Calculated properties

Formula & Space group & Case & experiment & Theory & Result \\
\hline
orthorhombic Ag₅SbSe₄ & Cmc2₁ & - & - & r2SCAN shifted to the HSE06 gap & refractive index at long wavelengths 3.13; electronic permittivity 9.82; refractive index at 589 nm 3.57; birefringence at long wavelengths 0.116; birefringence at 589 nm 0.139; onset of direct absorption at 1 per μm 1.13 eV \\
cubic U₆Fe₁₆Si₇C & Fm3̄m & - & - & DFT-r2SCAN & states at Fermi level with spin-orbit coupling 1.06 per eV per atom \\
monoclinic RbTlCdSe₂ (rubidium thallium cadmium selenide) & C2/m & - & - & r2SCAN+rVV10 shifted to the HSE06 gap & theoretical onset above band gap 0.50 eV; onset of direct absorption at 10 per μm 2.92 eV; direct absorption at 589 nm 0.00 per μm; efficiency of an ideal solar cell 0.5 μm thick by direct absorption 10.4 % \\
Sr2Pd4CuP3 & P-4m2 & - & - & DFT-r2SCAN & wavelength (dip in reflectance) 680 nm; reflectance (dip in reflectance) 46 % \\
PbIn2S4 & Pnma & - & - & DFT-HSE06 & theoretical least direct gap 2.43 eV \\
hexagonal MgSc₄C₂S & P6̄m2 & neutral Sc monovacancy (6-fold site), 32-site supercell, all Δμ = 0 relative to the elemental phases & - & PET-OMat-S (machine-learned potential) & formation energy 4.9 eV \\
orthorhombic intermetallic SrPd₂Sn₄(101) & Cmcm & - & - & r2SCAN+rVV10 & work function 3.9 eV \\
zinc-blende GaP & F-43m & - & C44 = 70.47 GPa (zincblende, single crystal, 300 K, n-type, 1-8e16 cm-3) & r2SCAN+D3 & elastic constant C33 145 GPa; elastic constant C44 74.5 GPa; elastic constant C66 74.5 GPa \\
trigonal intermetallic SrLa₂Ru & P3̄m1 & - & - & DFT-r2SCAN & bulk modulus 23 GPa \\
ZnO(0001)–TiRu interface & - & - & - & DFT-r2SCAN & interface energy -0.87 J/m² \\
tetragonal Zn₂GeSiAs₄ & I4̄ & - & - & DFT-r2SCAN & shear modulus 46.2 GPa; Young's modulus 114 GPa; Poisson ratio 0.24; density 5.01 g/cm³; hydrostatic bulk modulus 73.3 GPa; universal anisotropy index 0.49 \\
triclinic La[B(OH)₄](SO₄)·H₂O & P1̄ & - & - & r2SCAN+rVV10 & mean Bader charge (La) 2.35 e; mean Bader charge (H) 0.63 e; mean Bader charge (B) 2.44 e; mean Bader charge (S) 4.08 e; mean Bader charge (O) -1.41 e \\